Calculations on ordered AlP0.625Sb0.375 (Pm) (biaxially strained by +0.75% in the (010) plane) with hybrid DFT (HSE06) yield a minimum optical phonon frequency ω_min at the Γ point (imaginary modes negative) of 50.71 1/cm.

Calculations on ScRh6Al5 (Cmmm) with DFT (r2SCAN) yield a stiffness coefficient c44 of 110 GPa, a stiffness coefficient c55 of 108 GPa and a stiffness coefficient c66 of 100 GPa.

Calculations on an interstitial hydrogen atom in cubic magnesium nitride (in the growth environment that most promotes this defect) with r2SCAN with HSE06 band edges yield a formation energy E_f of the defect with charge +1 for a Fermi level at the top of the valence band of -0.95 eV and a formation energy E_f of the defect with charge -1 for a Fermi level at the top of the valence band of 4.11 eV.

With r2SCAN shifted to the HSE06 gap, we obtain for Rb3Ga2F9 (P63/mmc) a direct-transition absorption onset at α = 1 × 10⁴ cm⁻¹ of 8.39 eV, a calculated absorption onset relative to the band gap of 0.07 eV, a direct-transition absorption onset at α = 10 × 10⁴ cm⁻¹ of 9.19 eV, an α_dir(589 nm) of 0.00 per μm and a limiting efficiency of a 0.5-micrometre-thick solar cell based on the direct absorption spectrum of 0.0 %.